Simulation summary

Within HSE06, BN in #187 is found to have a calculated electronic band gap of 4.70 eV. In the lab, BN (hexagonal, P63/mmc) shows a band gap of 6.4 eV (approximate).

Within r²SCAN+rVV10, averaged at 300 K, AuTeI in #14 is found to have an average effective mass of holes of 0.82 m₀.

CsTlSnF6 in P3m1 was studied in LDA, where its mean electronic dielectric constant ε∞ equals 2.316, its directionally averaged long-wavelength refractive index equals 1.522 and its optical anisotropy Δn (ne − no) equals -0.070.

Within r²SCAN+D3(BJ), tin on the antimony site in SbBr3 in #148 (substitution level 1/8) is found to have a total spin magnetic moment of the cell of 0.998 μB and a max. atomic spin moment ms of 0.288 μB.

In2NP in #156 was studied in PBEsol, where its elastic-constant Debye temperature TD equals 287.1 K.

Lu3Pd3Bi2As in #189 was studied in PBEsol, at 300 K with vibrations, where its PBEsol volume at 300 K including vibrational effects equals 20.96 Å3/atom.

KPd2Se3 in #166 was studied in HSE06, where its calculated electronic band gap equals 1.20 eV.

Within rVV10, SnWS2TeSe in P3m1 is found to have a lattice parameter a of 3.579 Å, a cell length c of 12.76 Å, a theoretical density of 6.724 g/cm^3, a mean nearest-neighbor separation of 2.633 Å, an average bond length from Se to its 3 closest atoms of 2.754 Å and an average bond length from Te to its 3 closest atoms of 2.791 Å.